Simulation summary

[r2SCAN meta-GGA] Zr3Zn2In (P4/mmm): unit-cell volume (Z = 1) = 117.1 Å³, volume per atom = 19.52 Å³
[r2SCAN+rVV10] SrCaPdAl (R3m): cell volume (hexagonal axes) = 379.2 Å³, number of atoms in the cell = 12
[SevenNet-l3i5 (machine-learned potential)] BaNbSb2 (I4/mmm): unit cell volume = 494.4 Å³, number of atoms in the cell = 16, volume per atom = 30.90 Å³
[r2SCAN meta-GGA] Ag2AuIn (F-43m): unit cell volume (Z = 4) = 294.1 Å³, volume per atom = 18.38 Å³
[r2SCAN meta-GGA] Y2Pt9Sn (P4/mmm): unit cell volume = 202.7 Å³, number of atoms in the cell = 12
[rVV10] TaC (tantalum(IV) carbide) (P63/mmc): unit-cell volume (Z = 2) = 53.62 Å³
[r2SCAN meta-GGA] ScAl3O6 (P21/c): unit cell volume (Z = 4) = 411.2 Å³
[r2SCAN meta-GGA] TiRh2Al8 (Immm): unit cell volume (22 atoms) = 336.6 Å³, volume per atom = 15.30 Å³
[r2SCAN meta-GGA] MgBeSn2P2As2 (P1): volume of the unit cell = 188.2 Å³, number of atoms in the cell = 8
[r2SCAN meta-GGA] Ta3Pd2 (I4/mmm): unit cell volume (10 atoms) = 167.5 Å³, volume per atom = 16.75 Å³
[HSE06 hybrid DFT] Cu2HgSiS2Se2 (Fmm2): unit cell volume = 675.5 Å³, number of atoms in the cell = 32
[r2SCAN meta-GGA] ZrNb3 (Fm-3m): cell volume = 304.8 Å³, number of atoms in the cell = 16
[PET-MAD-S 1.6 (machine-learned potential)] Y3Sc3AsSe5 (Cm): volume of the conventional unit cell = 534.1 Å³, number of formula units Z = 2
[r2SCAN+rVV10] CrBrCl (Cmc21): unit cell volume = 293.2 Å³, number of formula units Z = 4
[GGA-PBE] Li6CdCl8 (Fm-3m): volume of the unit cell (Z = 4) = 1141 Å³
[r2SCAN meta-GGA] Rb2KRuF6 (C2/m): cell volume V = 355.8 Å³, number of atoms in the cell = 20
[MACE-MPA-0 (machine-learned potential)] Pb2Al2O5 (Immm): cell volume (18 atoms) = 386.9 Å³
[GGA-PBEsol] Cs2H2SSe (P-1): conventional cell volume (Z = 2) = 371.4 Å³
[GGA-PBEsol] YCr6Ge6 (P6/mmm): cell volume = 180.8 Å³, number of atoms in the cell = 13, volume per atom = 13.91 Å³
[GGA-PBE] GeSi2O6 (C2): unit cell volume = 245.8 Å³, number of formula units Z = 2, volume per atom = 13.65 Å³
[PET-OMAD-S (machine-learned potential)] Pb2TeSe (P4/mmm): unit cell volume (4 atoms) = 124.5 Å³
[MACE-MPA-0 (machine-learned potential)] Mn2IrO4 (P2/m): unit cell volume (Z = 1) = 82.51 Å³
[HSE06 hybrid DFT] MgScRhSn (F-43m): unit cell volume = 295.7 Å³, number of atoms in the cell = 16
[DFT-LDA] Janus SnSSe: unit cell volume (Z = 1) = 69.14 Å³